ordered Cs1.5Na0.5BeF4 (space group No. 164)
functional: r2SCAN
cell volume V: 239.3 Å³
number of atoms in the cell: 14

TaRu2Al (space group No. 119)
functional: HSE06
cell volume V (8 atoms): 116.0 Å³

SrNi2O2 (space group I41/amd)
functional: r2SCAN
cell volume V (20 atoms): 287.0 Å³

CaAu2Sn7 (space group I4/mmm)
functional: PBEsol
cell volume V (20 atoms): 511.6 Å³
volume per atom: 25.58 Å³

Al4CoNi (space group No. 10)
functional: HSE06
cell volume V (6 atoms): 76.36 Å³
volume per atom: 12.73 Å³

BaNbO3 (space group No. 194)
functional: PBEsol
cell volume V (30 atoms): 416.4 Å³

Co2Pd3Ni4 (space group No. 12)
functional: r2SCAN
cell volume V (18 atoms): 219.4 Å³

ordered AlAs0.8Sb0.2 (space group No. 119)
functional: PBEsol
cell volume V: 482.4 Å³
number of atoms in the cell: 20
volume per atom: 24.12 Å³

Li2HgSiS3Se (space group Cm)
functional: PBEsol
cell volume V (Z = 2): 336.3 Å³
volume per atom: 21.02 Å³

MgNiIr5CdB2 (space group P2/m)
functional: r2SCAN
cell volume V (Z = 6): 780.6 Å³
volume per atom: 13.01 Å³

DyMgCu4 (space group No. 216)
functional: r2SCAN
cell volume V (Z = 4): 365.5 Å³

beta-moly disilicide
functional: PET-OMat-S+D3(BJ) (machine-learned potential)
cell volume V: 117.6 Å³
number of atoms in the cell: 9
volume per atom: 13.07 Å³